At the r²SCAN level, La2Sc (I4/mmm) shows a cell volume of 197.2 Å³ and a number of formula units Z of 2.
According to GGA-PBEsol, Co3CuGe4 (Pm) has a cell volume of 105.0 Å³ and a number of atoms in the cell of 8.